Q: What does r2SCAN+rVV10 give for Tl4Ce3S8 (R-3m, #166)?
A: The electron density-of-states effective mass is 36 m_0, the conduction-band effective DOS at 300 K is 5.4e+21 cm⁻³, the energy distance from the lowest conduction band to the next is 0.00 eV, the hole mass is 1.4 m_0, the effective hole mass for density of states calculations is 4.3 m_0 and the effective DOS Nv (T = 300 K) is 2.2e+20 cm⁻³.

Task: estimate the r2SCAN result for GdCuS2 (P21/c, #14).
Answer: electron density-of-states effective mass 0.74 m_0, conduction-band effective DOS at 300 K 1.6e+19 cm⁻³, ΔE to next CB (same spin) 0.33 eV, hole mass 0.72 m_0, effective hole mass for density of states calculations 0.95 m_0 and effective DOS Nv (T = 300 K) 2.3e+19 cm⁻³

Q: What does r2SCAN+rVV10 give for C18H22Br4Hg2S2 (P-1)?
A: The electron density-of-states effective mass is 7.1 m_0, the conduction-band effective DOS at 300 K is 4.8e+20 cm⁻³, the energy distance from the lowest conduction band to the next is 0.09 eV, the hole mass is 4.9 m_0, the effective hole mass for density of states calculations is 6.9 m_0 and the effective DOS Nv (T = 300 K) is 4.6e+20 cm⁻³.

Task: estimate the r2SCAN+U result for Li2HgNiF6 (P21/c).
Answer: electron density-of-states effective mass 0.70 m_0, conduction-band effective DOS at 300 K 1.5e+19 cm⁻³, ΔE to next CB (same spin) 1.02 eV, hole mass 2.7 m_0, effective hole mass for density of states calculations 3.5 m_0 and effective DOS Nv (T = 300 K) 1.7e+20 cm⁻³

Task: estimate the r2SCAN+rVV10 result for Li2Hf(BO3)2 (P-3).
Answer: electron density-of-states effective mass 3.9 m_0, conduction-band effective DOS at 300 K 1.9e+20 cm⁻³, energy distance from the lowest conduction band to the next 0.45 eV, hole mass 3.4 m_0, effective hole mass for density of states calculations 13 m_0 and effective DOS Nv (T = 300 K) 1.1e+21 cm⁻³

Q: What does r2SCAN give for half-Heusler HoNiSb?
A: The electron density-of-states effective mass is 2.8 m_0, the conduction-band effective DOS at 300 K is 1.1e+20 cm⁻³, the energy distance from the lowest conduction band to the next is 2.21 eV, the hole mass is 0.31 m_0, the effective hole mass for density of states calculations is 0.99 m_0 and the effective DOS Nv (T = 300 K) is 2.5e+19 cm⁻³.

Q: What does r2SCAN+rVV10 give for LiAlBr4 (I-4, #82)?
A: The electron density-of-states effective mass is 0.41 m_0, the conduction-band effective DOS at 300 K is 6.5e+18 cm⁻³, the energy distance from the lowest conduction band to the next is 0.81 eV, the hole mass is 4.0 m_0, the effective hole mass for density of states calculations is 6.4 m_0 and the effective DOS Nv (T = 300 K) is 4e+20 cm⁻³.

Q: What does r2SCAN+U give for KCuVCl5 (C2/c, #15)?
A: The electron density-of-states effective mass is 3.4 m_0, the conduction-band effective DOS at 300 K is 1.5e+20 cm⁻³, the ΔE to next CB (same spin) is 0.00 eV, the energy of the opposite-spin conduction band minimum above the CBM is 1.73 eV, the hole mass is 2.3 m_0 and the effective hole mass for density of states calculations is 1.2 m_0.